Calculated properties

Ba1 In1 Pd1 Sn2 in I4mm by DFT-r2SCAN -> unit-cell volume 272.6 Å³, number of formula units Z 2
Bi2 Na2 O3 Se1 in Imm2 by PBE+D3(BJ) -> unit-cell volume 333.0 Å³, number of formula units Z 2